1. TaRh (#123): PBEsol+DMFT electronic heat capacity coefficient γ 3.502 mJ/(mol K²)
2. MnP-type molybdenum monoarsenide (MoAs), (001) biaxial strain, ε = -2%: PBEsol+DMFT electronic heat capacity coefficient γ 2.920 mJ/(mol K²)
3. AuCoS2(10-10) slab (#166), 5.7-Å-thick slab: PBEsol+DMFT electronic heat capacity coefficient γ 3.784 mJ/(mol K²)
4. CsUCl4 (#15): r2SCAN+U vibrational entropy (50 K) 49.2 J/(mol K), vibrational entropy (100 K) 111.6 J/(mol K), vibrational entropy (200 K) 199.2 J/(mol K), vibrational entropy (298 K) 256.2 J/(mol K), vibrational entropy (600 K) 358.2 J/(mol K), vibrational entropy (1000 K) 434.4 J/(mol K)
5. YbGa (Pm-3m): r2SCAN meta-GGA vibrational entropy (50 K) 17.0 J/(mol K), vibrational entropy (100 K) 41.4 J/(mol K), vibrational entropy (200 K) 72.8 J/(mol K), vibrational entropy (298 K) 92.0 J/(mol K), vibrational entropy (600 K) 126.6 J/(mol K), vibrational entropy (1000 K) 152.0 J/(mol K)
6. Y6Bi2SbSe3 (#12): r2SCAN+rVV10 energy above hull 19 meV/atom, cohesive energy 5.12 eV/atom, states at Fermi level 0.40 per eV per atom, unenhanced Sommerfeld coefficient 11.4 mJ/(mol K²), density 6.71 g/cm³, formation energy with spin-orbit coupling -1.612 eV/atom
7. La2Fe3CoGe4 (#21), double counting: fixed, bands: r2scan, kelvin: 600: r2SCAN+DMFT at 600 K with a fixed double counting magnetic ions' share of the states at the poorer edge of the gap by DMFT, taken as 0 if there is no gap or a wide band sets it 0.00 %, electronic heat capacity coefficient by DMFT 35 mJ/(mol K²)
8. Ag3Sn with 4/18 of the Ag sublattice occupied by Pd and 1/6 of the Sn sublattice by Sb: r2SCAN meta-GGA (remark: it fails the test of stability) volume change on forming from the elements -7.01 %, heat of formation -0.135 eV/atom, energy above competing phases 0.062 eV/atom
9. AgIn2 with 2/8 of the Ag sublattice occupied by Au and 8/16 of the In sublattice by Ga: r2SCAN meta-GGA (remark: it fails the test of stability) volume change on forming from the elements -3.10 %, heat of formation -0.0208 eV/atom, energy above competing phases 0.079 eV/atom
10. Ca2AgGa2 (#127): r2SCAN meta-GGA energy above hull 94 meV/atom, cohesive energy 2.94 eV/atom, states at Fermi level 0.43 per eV per atom, unenhanced Sommerfeld coefficient 5.05 mJ/(mol K²), density 4.64 g/cm³
11. Pd7Cu4In (#2): r2SCAN meta-GGA energy above hull 49 meV/atom, cohesive energy 4.09 eV/atom, states at Fermi level 0.38 per eV per atom, unenhanced Sommerfeld coefficient 10.8 mJ/(mol K²), density 10.8 g/cm³
12. ZnInAlTe4 (I-4): r2SCAN+rVV10 isochoric heat capacity (50 K) 77.7 J/(mol K), isochoric heat capacity (100 K) 126.0 J/(mol K), isochoric heat capacity (200 K) 157.5 J/(mol K), isochoric heat capacity (298 K) 166.6 J/(mol K), isochoric heat capacity (600 K) 172.2 J/(mol K), isochoric heat capacity (1000 K) 173.6 J/(mol K)
13. MnCoPt3 (Cmcm): r2SCAN meta-GGA energy above hull 32 meV/atom, cohesive energy 5.39 eV/atom, states at Fermi level 0.54 per eV per atom, unenhanced Sommerfeld coefficient 6.30 mJ/(mol K²), density 16.22 g/cm³, formation energy with spin-orbit coupling -0.372 eV/atom
14. Ba2LaCu5S6 (C2/m): r2SCAN meta-GGA vibrational entropy (50 K) 67 J/(mol K), vibrational entropy (100 K) 190 J/(mol K), vibrational entropy (200 K) 379 J/(mol K), vibrational entropy (298 K) 507 J/(mol K), vibrational entropy (600 K) 743 J/(mol K), vibrational entropy (1000 K) 920 J/(mol K)
15. CuIn2SeS3 (#1): r2SCAN meta-GGA vibrational entropy (50 K) 39.2 J/(mol K), vibrational entropy (100 K) 95.9 J/(mol K), vibrational entropy (200 K) 186.2 J/(mol K), vibrational entropy (298 K) 249.2 J/(mol K), vibrational entropy (600 K) 366.1 J/(mol K), vibrational entropy (1000 K) 454.3 J/(mol K)
16. SrBiO3 (#14): r2SCAN, harmonic, at constant volume harmonic heat capacity at 298 K by r2SCAN 108.0 J/(mol K)
17. CuAu4 (#139): r2SCAN meta-GGA energy above hull 1 meV/atom, cohesive energy 3.54 eV/atom, states at Fermi level 0.27 per eV per atom, unenhanced Sommerfeld coefficient 3.20 mJ/(mol K²), density 17.31 g/cm³, formation energy with spin-orbit coupling -0.029 eV/atom
18. TlCu4S3 (#123): r2SCAN meta-GGA energy above hull 6 meV/atom, cohesive energy 3.62 eV/atom, states at Fermi level 0.45 per eV per atom, unenhanced Sommerfeld coefficient 8.40 mJ/(mol K²), density 6.58 g/cm³, formation energy with spin-orbit coupling -0.281 eV/atom
19. BaPd5Ge3 (#63): r2SCAN meta-GGA energy above hull 0.0 meV/atom, cohesive energy 4.45 eV/atom, states at Fermi level 0.40 per eV per atom, unenhanced Sommerfeld coefficient 8.46 mJ/(mol K²), density 8.70 g/cm³
20. ScAu2Zn3 (#191): r2SCAN meta-GGA energy above hull 25 meV/atom, cohesive energy 2.99 eV/atom, states at Fermi level 0.31 per eV per atom, unenhanced Sommerfeld coefficient 4.32 mJ/(mol K²), density 10.4 g/cm³, formation energy with spin-orbit coupling -0.460 eV/atom
21. CaPd3Si2 (#191): r2SCAN meta-GGA energy above hull 63 meV/atom, cohesive energy 4.70 eV/atom, states at Fermi level 0.45 per eV per atom, unenhanced Sommerfeld coefficient 6.36 mJ/(mol K²), density 6.75 g/cm³
22. MgPbP2 (#122): DFT (PBEsol) lowest optical phonon at the zone centre (negative if imaginary) 55.63 cm⁻¹, mean linear thermal expansion coefficient at 300 K 3.120 10⁻⁶/K, mean Grüneisen parameter at 300 K 0.349, heat capacity at constant pressure at 300 K 90.28 J/(mol K), entropy at 298.15 K 129.16 J/(mol K)
23. Ca5InGa2 (#140): r2SCAN meta-GGA energy above hull 0.0 meV/atom, cohesive energy 2.79 eV/atom, states at Fermi level 0.55 per eV per atom, unenhanced Sommerfeld coefficient 10.40 mJ/(mol K²), density 3.11 g/cm³
24. Sc6MgPt5 (#71): r2SCAN meta-GGA energy above hull 29 meV/atom, cohesive energy 5.65 eV/atom, states at Fermi level 0.65 per eV per atom, unenhanced Sommerfeld coefficient 18.4 mJ/(mol K²), density 9.64 g/cm³, formation energy with spin-orbit coupling -1.115 eV/atom